{"formula": "LaNi2PN", "sg": "Cmcm", "xc": "r2SCAN meta-GGA", "lowest q = 0 optical phonon frequency ν_opt (minus sign if imaginary) [cm^-1]": 106.3}
{"formula": "AcBeBrF4", "sg": "C2/m", "xc": "HSE06 hybrid DFT", "calculated bandgap energy [eV]": 5.29}
{"formula": "BaSrAuAs", "sg": "F-43m", "case": "(111) surface, ending in half a plane of Au over Ba, from the bulk band edges", "xc": "HSE06 hybrid DFT", "surface ionization potential [eV]": 2.99}
{"formula": "SrCaZn4", "sg": "Imm2", "xc": "r2SCAN meta-GGA", "wavelength of the reflectance dip [nm]": 700, "reflectivity at the dip [%]": 58}